First-principles data

| Formula | Space group | Theory | Electronic DOS at the Fermi energy [per eV per atom] |
|---|---|---|---|
| CaLaPt2Si2 | P-3m1 | r²SCAN | 0.78 |